DFT results

When PrMo2Si2C (P4/mmm) (at: M) is calculated with r²SCAN, harmonic, the lowest optical phonon frequency ω_opt(Γ) in r2SCAN (< 0 if imaginary) is 119 cm⁻¹, the highest q = 0 phonon frequency from the analytic part of the r2SCAN dynamical matrix is 508 cm⁻¹, the min. cell-doubling phonon freq. (r2SCAN, imaginary as negative) is 94 cm⁻¹, the r²SCAN minimum phonon frequency (negative if imaginary, otherwise set to 0) is 0 cm⁻¹, the max. phonon freq. (r2SCAN) is 715 cm⁻¹ and the average phonon frequency (r2SCAN) is 266 cm⁻¹.